DFT results

Within DFT (PBEsol), Sc3SeTe2 (Immm) is found to have a cell volume of 274.7 Å³, a number of atoms in the cell of 12 and a volume per atom of 22.89 Å³. Within PET-OMAD-S (machine-learned potential), Al6CuGe2 (P-62m) is found to have a unit cell volume of 147.5 Å³ and a number of atoms in the cell of 9. Ti5SiSb3 (Pnma) was studied in DFT (r2SCAN), where its cell volume equals 673.6 Å³, its number of formula units Z equals 4 and its volume per atom equals 18.71 Å³. Within DFT-LDA, Sc2O3 (R3m) is found to have a unit cell volume (hexagonal axes) of 175.7 Å³ and a number of formula units Z of 3. NiHoSrAs2 (Cmc2_1) was studied in DFT (PBE), where its cell volume V (20 atoms) equals 468.0 Å³. NbAlN2 (P6_3mc) was studied in DFT (r2SCAN), where its conventional cell volume equals 85.28 Å³, its number of formula units Z equals 2 and its volume per atom equals 10.66 Å³. SbAsP2 (Cm) was studied in r2SCAN+rVV10, where its volume of the conventional unit cell (8 atoms) equals 186.5 Å³ and its volume per atom equals 23.31 Å³. Within DFT (r2SCAN), Al2GaCo (P6_3cm) is found to have a volume of the conventional unit cell (Z = 6) of 329.5 Å³. Within DFT (r2SCAN), Rh2RuSi4 (I4_1/a) is found to have a cell volume (28 atoms) of 399.6 Å³ and a volume per atom of 14.27 Å³. Within r2SCAN+rVV10, SrTeSe2 (Aea2) is found to have a unit-cell volume of 481.3 Å³, a number of formula units Z of 4 and a volume per atom of 30.08 Å³. La2CoSe (Cmcm) was studied in r2SCAN+rVV10, where its unit cell volume equals 436.5 Å³ and its number of atoms in the cell equals 16. PbAu2BaTe4 (I222) was studied in SCAN, where its unit cell volume (Z = 2) equals 561.7 Å³ and its volume per atom equals 35.11 Å³. Within hybrid DFT (HSE06), Ta2ZrC2 (Immm) is found to have a unit cell volume (10 atoms) of 138.4 Å³ and a volume per atom of 13.84 Å³. hcp Li (P6_3/mmc) was studied in DFT (PBEsol), where its unit-cell volume (2 atoms) equals 40.10 Å³. Within revTPSS, PdPt (P6_3/mmc) is found to have a unit cell volume (Z = 2) of 59.14 Å³ and a volume per atom of 14.79 Å³. Within hybrid DFT (HSE06), Ni4SeTe3 (R3m) is found to have a volume of the unit cell (hexagonal axes) of 503.3 Å³ and a number of formula units Z of 3. Within DFT (r2SCAN), V2O3 (C2/m) is found to have a unit cell volume (Z = 4) of 191.2 Å³. Within PET-OMat-S (machine-learned potential), SiGe (P6_3/mmc) is found to have a unit-cell volume of 73.68 Å³ and a number of formula units Z of 2. Within DFT (r2SCAN), Cr4Na3O8 (R-3m) is found to have a conventional cell volume (hexagonal axes, 45 atoms) of 479.2 Å³. Within r2SCAN+rVV10, Mo2SeTe3 (C2/m) is found to have a unit cell volume (24 atoms) of 588.8 Å³ and a volume per atom of 24.53 Å³. VMnZn (Ama2) was studied in DFT (PBEsol), where its unit cell volume equals 297.8 Å³, its number of formula units Z equals 8 and its volume per atom equals 12.41 Å³. Within DFT (PBE), GaInAsP (Pmc2_1) is found to have a unit cell volume of 199.8 Å³ and a number of formula units Z of 2. Within MACE-MPA-0 (machine-learned potential), La2OS2 (Ibam) is found to have a cell volume V of 449.8 Å³, a number of formula units Z of 4 and a volume per atom of 22.49 Å³. Zn3PbSeTe3 (Pmm2) was studied in hybrid DFT (HSE06), where its unit-cell volume (8 atoms) equals 251.5 Å³.